Computed values

argutite (germanium(IV) oxide) | revPBE+D3 | conventional cell volume (Z = 2) 57.48 Å³ | volume per atom 9.580 Å³
Fe<sub>4</sub>Co<sub>3</sub>Ni (P4/mmm) | EAM (force field) | conventional cell volume 91.29 Å³ | number of formula units Z 1 | volume per atom 11.41 Å³
Hf<sub>4</sub>FeSi (P4/mcc) | PBEsol | conventional cell volume 215.9 Å³ | number of formula units Z 2
Cr<sub>2</sub>RuP (I-42m) | PBE | conventional cell volume (Z = 8) 391.7 Å³